Task: estimate the r2SCAN+SOC result for monoclinic Al6Cu3HfSc2 in C2/m, no. 12.
Answer: mean density of states in a window of roughly ±0.4 eV centred on EF 0.420 states/eV per atom and energy of mixing ΔE_mix (reference states: HfCuAl2 and ScCuAl2, both in space group P4/mmm) -4.254 meV/atom

Task: estimate the r²SCAN result for a B-on-C substitution (B_{C}) in cubic Al2CV3 in P4132, no. 213 (substitution level 1/4).
Answer: mean density of states in a window of roughly ±0.4 eV centred on EF 0.485 states/eV per atom

Q: What does r²SCAN give for a Nb-on-Ta substitution (Nb_{Ta}) in cubic FeRhTaZn in F-43m, no. 216 (substitution level 1/8)?
A: The mean density of states in a window of roughly ±0.4 eV centred on EF is 0.250 states/eV per atom.

Task: estimate the rev-vdW-DF2 result for Ta substituting for Nb (next to 6 Mo, 6 Nb and 2 W) in Nb5W2Mo5 in C2/m (1 in 15).
Answer: mean density of states in a window of roughly ±0.4 eV centred on EF 0.608 states/eV per atom

Q: What does BEEF-vdW give for a Ta-on-Nb substitution (Ta_{Nb}) in tetragonal HfMo3Nb2 in P4/mmm, no. 123 (substitution level 1/8)?
A: The mean density of states in a window of roughly ±0.4 eV centred on EF is 1.060 states/eV per atom.

Q: What does r²SCAN give for a Ga-on-Sn substitution (Ga_{Sn}) in cubic Bi2HgSn in Fm-3m, no. 225 (substitution level 1/8)?
A: The mean density of states in a window of roughly ±0.4 eV centred on EF is 0.594 states/eV per atom.

Q: What does GGA-PBEsol give for tetragonal Ag2NiPd9 in P4/mmm, no. 123 (using the Pd9NiIn2 cell parameters)?
A: The mean density of states in a window of roughly ±0.4 eV centred on EF is 1.297 states/eV per atom, the spin polarization near the Fermi level is -21.44 % and the largest atomic spin magnetic moment is 0.841 μB.

Q: What does r²SCAN give for monoclinic Re5Ta2 in C2/m, no. 12?
A: The mean density of states in a window of roughly ±0.4 eV centred on EF is 0.659 states/eV per atom.